According to r2SCAN, quasi-harmonic to first order, hexagonal LaCuO2 (space group P63/mmc) has a c-axis CTE at 300 K (r2SCAN) of 3.6 ppm/K.
According to r2SCAN+U, monoclinic Ca2V2O7 (space group P21/c) has a B0 of 70 GPa.